{"compound": "tetragonal Au4Mg2Ca", "space_group": "I4/mmm, #139", "method": "PBEsol + spin-orbit coupling", "resistivity rise at 300 K [% per K]": 0.35, "resistivity at 77 K [μΩ cm]": 2.4, "resistivity of 8nm wire along best of three axes at 300 K [μΩ cm]": 28, "current weighted mean free path at 300 K [nm]": 15, "Drude lifetime at 300 K [fs]": 16, "electronic thermal conductivity by Wiedemann Franz at 300 K [W/(m K)]": 62}